Simulation summary

N₂TeSe₂ (C2/m, #12)
functional: r2SCAN+rVV10
hole density of states mass: 5.7 m_e
effective density of valence states at 300 K: 3.4e+20 per cm³
distance to the next valence band: 0.88 eV

Sr6Mg3Zn (P21/m)
functional: r²SCAN
electrons per atom (filled shells, Zn 3d): 10
band centre from the Fermi level (filled shells, Zn 3d): -7.14 eV

AgGa₂Te₄ (P4̄2m, #111)
functional: r2SCAN+rVV10
mean interband ε2 from 800 to 2500 nm: 2.7

B₂AsSb (R3m, #160)
functional: PBEsol on HSE06 bands + SOC
hole mobility at 300 K (in the strained plane, on average): 4672 cm²/(V s)